Calculated properties

Formula & Space group & Theory & Result \\
\hline
Sc4Co2NiZn & R-3m & HSE03 & unit-cell volume (hexagonal axes, 24 atoms) 383.7 Å³ \\
BaSn5 & P6/mmm, #191 & r²SCAN & unit-cell volume 183.2 Å³; number of formula units Z 1 \\
AlF6Na3 & Immm, #71 & r²SCAN & unit-cell volume 245.8 Å³; number of atoms in the cell 20; volume per atom 12.29 Å³ \\
SnZr2 & I4/mmm, #139 & HISS & unit-cell volume (Z = 2) 133.3 Å³ \\
F9Hg2K3Zn & P-3m1, #164 & r²SCAN & unit-cell volume 247.2 Å³; number of formula units Z 1; volume per atom 16.48 Å³ \\
olivine-type CaGeMnO4 & - & r2SCAN+U+rVV10 & unit-cell volume (28 atoms) 373.0 Å³ \\
diamond cubic Si & - & PET-MAD-S 1.6 (machine-learned potential) & unit-cell volume 161.4 Å³; number of atoms in the cell 8 \\
Cl6CsTa & C2/m, #12 & HSE06 & unit-cell volume (16 atoms) 576.6 Å³; volume per atom 36.04 Å³ \\
RuSeTe & Pmn21, #31 & PET-MAD-S 1.6 (machine-learned potential) & unit-cell volume (Z = 2) 124.6 Å³ \\
InSe4Ta4Te4 & F-43m, #216 & PBE & unit-cell volume 1396 Å³; number of formula units Z 4 \\
ordered ZnTe0.5Se0.5 & P-4m2, #115 & PBEsol & unit-cell volume (4 atoms) 100.5 Å³ \\
B2 AgSc & Pm-3m, #221 & r²SCAN & unit-cell volume 39.91 Å³; number of atoms in the cell 2 \\
SrCaU2O8 & R-3m & PBE0 & unit-cell volume (hexagonal axes) 470.2 Å³; number of formula units Z 3 \\
Ca2F2Te & P-3m1, #164 & LDA & unit-cell volume 96.37 Å³; number of formula units Z 1 \\
As2SnZn & R3m, #160 & vdW-DF-cx & unit-cell volume (hexagonal axes) 308.3 Å³; number of formula units Z 3 \\
Al3GaP3Sb & R3m, #160 & HISS+SOC & unit-cell volume (hexagonal axes) 532.4 Å³; number of atoms in the cell 24 \\
BiO4Sb & I41/a, #88 & PET-OMat-S+D3(BJ) (machine-learned potential) & unit-cell volume 328.6 Å³; number of formula units Z 4; volume per atom 13.69 Å³ \\
MgNi4P2 & R-3m, #166 & r2SCAN+rVV10 & unit-cell volume (hexagonal axes, 21 atoms) 260.1 Å³ \\
ordered Hf0.5Zr0.5O2 & I-4m2, #119 & PBEsol & unit-cell volume (12 atoms) 168.7 Å³ \\
Cu3FeS4 & I-42m, #121 & r2SCAN+rVV10 & unit-cell volume (Z = 2) 278.4 Å³ \\
NVW & Cm, #8 & r²SCAN & unit-cell volume (18 atoms) 205.4 Å³ \\
NiTi2W & Fm-3m, #225 & PET-OMat-S (machine-learned potential) & unit-cell volume 235.0 Å³; number of formula units Z 4; volume per atom 14.69 Å³ \\
CsIrTe2 & P-3m1, #164 & SevenNet-l3i5 (machine-learned potential) & unit-cell volume 128.6 Å³; number of formula units Z 1 \\
BaO6Sr5 & C2/m, #12 & PBEsol & unit-cell volume (24 atoms) 420.9 Å³; volume per atom 17.54 Å³ \\